DFT results

## Fe2C [Pbcn]
r2SCAN meta-GGA results
total magnetization per formula unit: 3.92 μB

## CoPd [P3̄m1, no. 164]
vdW-DF2 results
total magnetization per formula unit: 2.04 μB

## CrMn2AlB4 [Pmmm]
r2SCAN meta-GGA results
total magnetization per formula unit: 0.00 μB

## BiScO₄ [P2/c, no. 13]
HSE06 hybrid DFT results
total magnetization per formula unit: 0.00 μB

## CuVWO₆ [R3, no. 146]
r2SCAN+U results
total magnetization per formula unit: 0.00 μB

## BaGd [Pm-3m]
DFT-LDA results
remark: another spin order may be lower
total magnetization per formula unit: 7.48 μB

## chromium tetrafluoride [C2/c, no. 15]
r2SCAN+U+rVV10 results
total magnetization per formula unit: 0.00 μB

## Eu₂BeSiF₂ [R3m, no. 160]
r2SCAN meta-GGA results
remark: the magnetic order is undecided
total magnetization per formula unit: 14.00 μB

## Ti6In2ON [Fm-3m]
LDA (VWN) results
total magnetization per formula unit: 0.00 μB

## CoNiCu₂ [P6̄m2, no. 187]
DFT-LDA results
total magnetization per formula unit: 1.72 μB

## Mn3VO4F3 [R3]
PBE+U results
total magnetization per formula unit: 0.00 μB

## Ba2PbHfO6 [Fm-3m]
r2SCAN meta-GGA results
total magnetization per formula unit: 0.00 μB